Simulation summary

Within DFT-PBEsol, Rh₈Ge (I4/mmm, No. 139) is found to have an enthalpy of formation of -0.07 eV per atom.

Within DFT-r2SCAN, CaPd3S4 (Pm-3n) is found to have an enthalpy of formation of -0.93 eV per atom.

Within DFT-r2SCAN, In₂SnTeO₈ (Cmmm, No. 65) is found to have a Pugh's ratio B/G of 2.25, a longitudinal speed of sound of 6.52 km s⁻¹, a transverse elastic wave velocity vt of 3.44 km s⁻¹, a mean sound velocity vm of 3.85 km s⁻¹, a θD of 495 K and a minimal lattice thermal conductivity (k_min) of 1.4 W/m-K.

Mg3Ni20P6 (Fm-3m) was studied in DFT-r2SCAN, where its plasma frequency equals 1.16 eV, its root-mean-square Fermi velocity equals 2.05 ×10⁵ m/s and its ρλ equals 79.8 ×10⁻¹⁶ Ω m².

Within r2SCAN+rVV10, LiBa₂Pd₄Bi₃ (P4̄m2, No. 115) is found to have a ρλ along the worst axis of 78.8 ×10⁻¹⁶ Ω m².

Within DFT-r2SCAN, Sc₅AgGa₂ (I4/mcm, No. 140) is found to have an optical absorption per unit volume of a small spherical particle in water between 400 and 700 nm of 26 μm²/μm³ and an optical absorption per unit volume of a small spherical particle in water between 700 and 1350 nm of 5.5 μm²/μm³.

Within DFT-r2SCAN, Zn₄Se₅O₃ (P4̄3m, No. 215) is found to have an enthalpy of formation of 0.11 eV per atom.

Sc3Pt2Ga3 (P-62m) was studied in DFT-r2SCAN (remark: metallic, and in good metals electrons carry most of the heat), where its Pugh's ratio B/G equals 2.55, its longitudinal speed of sound equals 4.44 km s⁻¹, its transverse elastic wave velocity vt equals 2.26 km s⁻¹, its mean sound velocity vm equals 2.53 km s⁻¹, its θD equals 286 K and its minimal lattice thermal conductivity (k_min) equals 0.72 W/m-K.

Within r2SCAN+rVV10, Sr₂CuO₂Br₂ (I4/mmm, No. 139) is found to have a layer height h from lowest to highest nucleus of 6.26 Å, a layer strain upon isolation from the bulk of -0.7 %, a repeat distance per layer in the bulk of 8.62 Å and a d_min (interlayer, atom to atom) of 3.76 Å.

Within DFT-r2SCAN, Ni₅SnSb (P4/mmm, No. 123) is found to have an ε2^inter(3 eV) of 8.1 and an ε2^inter(5 eV) of 7.8.

Within r2SCAN+rVV10 with HSE06 band edges, marcasite-type NiSb₂(010)/triclinic HfZrO₄(001) [baddeleyite (001)] (remark: this method failed a lab check: a barrier's change between two metals on one substrate) is found to have an electron injection barrier of 1.52 eV and a hole injection barrier of 3.85 eV.

Within DFT-HSE06, Sr₃LaMn₂O₈ (Amm2, No. 38) is found to have a computed single-spin-channel band gap of 4.30 eV.

Within PBEsol+DMFT, the point defect Hf_Zr in Zr₂FePt₉ (P4/mmm, No. 123) (on 1 of 4 sublattice sites) (remark: not the ground state) is found to have a largest screened d-shell local moment in the paramagnetic phase of 3.061 μ_B and a largest instantaneous d-electron local moment of 3.165 μ_B.

Bi₄GeS₇ (C2/m, No. 12) was studied in vdW-DF-cx, where its enthalpy of formation equals -0.38 eV per atom.

Within r2SCAN+U, monoclinic Ba₂CoSi₂O₇ is found to have a ΘCW of -10 K.

The (0001) surface of hcp Ho (P63/mmc) (ending in Ho over Ho) was studied in DFT-r2SCAN, where its outward relaxation of surface Ho atoms relative to the slab center equals -0.08 Å.

Within PET-OMat-S (machine-learned potential), Pd₄AuCuSn₂ (Pmmm, No. 47) (-4.5% equibiaxial strain in (001), other strain components zero) (remark: without LO-TO splitting) is found to have a highest optical phonon frequency at Γ of 238 cm^-1.

Within DFT-r2SCAN, Sr₂YAlS₅ (Cmc2₁, No. 36) is found to have a mean longitudinal optical phonon energy of 33 meV.

FrCuS (Cmcm, No. 63) was studied in r2SCAN+rVV10, where its ΔE_hull equals 0.0 meV/atom, its mass per unit volume equals 5.19 g/cm^3 and its spin-orbit-corrected formation energy per atom equals -0.851 eV per atom.

Cu(HSO4)2 (P21/c) was studied in DFT-r2SCAN, where its mean atomic volume equals 11.5 Å^3/atom.

Within DFT-HSE06, RbSO4F (P-1) is found to have an electronic contribution to the dielectric constant of 2.22, a refractive index of 1.49, an optical birefringence of 0.110, a reflectance in the transparent region below the gap of 0.039 and an optical polarizability of 7.44 Å³ per formula unit.

Within DFT-r2SCAN, Hf₃FeCo₈ (R3m, No. 160) is found to have a ρλ along the worst axis of 19.3 ×10⁻¹⁶ Ω m² and a charge-current spin polarization Pj of 47 %.

Within DFT-r2SCAN, the (100) surface of Ca4Rh3H12 (Im-3m) (ending in half a plane of Ca4H2 over H) is found to have a work function φ of 1.65 eV.

Sr₃B₆O₁₁(OH)₂ (P1̄, No. 2) was studied in DFT-r2SCAN, where its elastic constant C45 equals 2.4 GPa, its elastic constant C46 equals 4.4 GPa and its elastic constant C56 equals -7.2 GPa.